Simulation summary

## AuPd4NiSn2 (Amm2)
DFT (PBEsol) results
volume of the unit cell: 249.8 Å³
number of atoms in the cell: 16
volume per atom: 15.61 Å³

## NiIrF6 (R-3)
r2SCAN+U results
volume of the unit cell (hexagonal axes, Z = 3): 290.9 Å³
volume per atom: 12.12 Å³